Simulation summary

Within PET-OMat-S (machine-learned potential), Rb$_{2}$Cu$_{2}$TiS$_{4}$ (P4$_{2}$/mcm, tetragonal) is found to have a cell volume (Z = 2) of 424.5 Å³.
Within DFT (PBEsol), Pb$_{5}$C$_{3}$Ge$_{2}$ (I$\bar{4}$m2, tetragonal) is found to have a cell volume of 465.5 Å³ and a number of formula units Z of 2.
Na$_{2}$HgS$_{2}$ (P2$_{1}$/c, monoclinic) was studied in r2SCAN+rVV10, where its cell volume equals 228.7 Å³ and its number of atoms in the cell equals 10.
Within r2SCAN+rVV10, KHoS2 (I4/mcm) is found to have a cell volume of 418.2 Å³, a number of formula units Z of 4 and a volume per atom of 26.14 Å³.
Within PET-OMat-S+D3(BJ) (machine-learned potential), GaAl2N3 (I-4m2) is found to have a cell volume (12 atoms) of 129.3 Å³.
L12 ScIr3 (Pm-3m) was studied in DFT (PBEsol), where its cell volume equals 59.11 Å³ and its number of formula units Z equals 1.
C$_{22}$H$_{12}$Se$_{4}$ (P$\bar{1}$, triclinic) was studied in HSE06+D3(BJ), where its cell volume equals 859.9 Å³ and its number of atoms in the cell equals 76.
Within r2SCAN meta-GGA, Ti$_{3}$SnC$_{2}$ MAX phase is found to have a cell volume (12 atoms) of 159.2 Å³.
Within r2SCAN meta-GGA, KBiTi$_{2}$O$_{6}$ (I4mm, tetragonal) is found to have a cell volume (20 atoms) of 260.4 Å³ and a volume per atom of 13.02 Å³.
Ti$_{2}$TaNb$_{3}$ (P$\bar{1}$, triclinic) was studied in PET-OMat-S (machine-learned potential), where its cell volume equals 214.8 Å³, its number of formula units Z equals 2 and its volume per atom equals 17.90 Å³.
Within PET-OMat-S (machine-learned potential), HfAl$_{2}$ (P6/mmm, hexagonal) is found to have a cell volume of 53.06 Å³ and a number of atoms in the cell of 3.
NiCo$_{2}$Ga$_{3}$ (P4/mmm, tetragonal) was studied in DFT-LDA, where its cell volume (Z = 1) equals 68.20 Å³ and its volume per atom equals 11.37 Å³.
Within DFT (PBEsol), Sn5SSe2Te2 (R-3m) is found to have a cell volume (hexagonal axes) of 824.4 Å³, a number of formula units Z of 3 and a volume per atom of 27.48 Å³.
Within DFT (PBEsol), Si3BC3N (R3m) is found to have a cell volume (hexagonal axes) of 227.8 Å³, a number of formula units Z of 3 and a volume per atom of 9.490 Å³.
Within DFT-LDA, CsNaZnS2 (C2/c) is found to have a cell volume of 493.3 Å³, a number of atoms in the cell of 20 and a volume per atom of 24.66 Å³.
Within AM05, Mg$_{2}$Cd$_{2}$S$_{3}$Te (Cmmm, orthorhombic) is found to have a cell volume of 338.6 Å³ and a number of formula units Z of 2.
LuTi$_{3}$H$_{8}$ (Pm$\bar{3}$m, cubic) was studied in DFT (PBEsol), where its cell volume equals 92.41 Å³ and its number of atoms in the cell equals 12.
B2 MgAu (Pm$\bar{3}$m, cubic) was studied in DFT-LDA, where its cell volume equals 33.35 Å³ and its number of atoms in the cell equals 2.
Within r2SCAN meta-GGA, LaCoNi$_{2}$ (R$\bar{3}$m, rhombohedral) is found to have a cell volume (hexagonal axes, Z = 9) of 549.4 Å³.
Within MS0, Hf$_{4}$MgN$_{2}$Se (P$\bar{6}$m2, hexagonal) is found to have a cell volume of 128.3 Å³ and a number of atoms in the cell of 8.
Within r2SCAN+U, Li2Mn3O2F4 (P-4m2) is found to have a cell volume (Z = 1) of 128.9 Å³.
La$_{9}$YSn$_{2}$ (P4/mmm, tetragonal) was studied in r2SCAN meta-GGA, where its cell volume equals 406.0 Å³ and its number of formula units Z equals 1.
BaTiTe$_{3}$ (P3m1, trigonal) was studied in optB88-vdW, where its cell volume equals 172.6 Å³ and its number of atoms in the cell equals 5.
Ag$_{2}$Sn$_{3}$SiAs$_{6}$ (P1, triclinic) was studied in DFT (PBEsol), where its cell volume equals 310.6 Å³ and its number of atoms in the cell equals 12.
Within DFT (PBEsol), Zn$_{2}$HgSe$_{2}$Te (Cm, monoclinic) (remark: doubtful: it relaxed to a cell whose proportions differ from the given one's by over 8%) is found to have a cell volume (12 atoms) of 314.0 Å³.
Si3Ge5 (P1) was studied in PET-OMAD-S (machine-learned potential), where its cell volume equals 157.0 Å³ and its number of formula units Z equals 1.
Within LAK, ordered In₀.₂₅Ga₀.₂₅Al₀.₅Sb (P4̄m2) is found to have a cell volume of 258.3 Å³ and a number of atoms in the cell of 8.
La$_{5}$Sc$_{4}$Pt$_{4}$ (I4/m, tetragonal) was studied in r2SCAN meta-GGA, where its cell volume equals 671.6 Å³ and its number of atoms in the cell equals 26.
Within HSE06 hybrid DFT, SrCd$_{2}$As$_{2}$ (P$\bar{3}$m1, trigonal) is found to have a cell volume of 129.6 Å³ and a number of atoms in the cell of 5.
CaBe$_{2}$N$_{2}$ (I4/mcm, tetragonal) was studied in r2SCAN meta-GGA, where its cell volume (Z = 4) equals 209.6 Å³.
Within N12, Ti3Ru2Ir (P4/mmm) is found to have a cell volume (6 atoms) of 85.78 Å³ and a volume per atom of 14.30 Å³.
Within SevenNet-0+D3(BJ) (machine-learned potential), Bi3SbTe6 (Pm) is found to have a cell volume (Z = 1) of 329.8 Å³ and a volume per atom of 32.98 Å³.